According to r2SCAN, La3IrSi2 [#62] has a plasma frequency ωp of 1.25 eV, a Fermi-surface rms average of vF of 2.42 ×10⁵ m/s, a ρλ of 81.0 ×10⁻¹⁶ Ω m², a minimum plasma energy ħω_p of 0.97 eV, a maximum Drude plasma frequency of 1.65 eV and a resistivity–mean free path product along the best axis of 49.2 ×10⁻¹⁶ Ω m².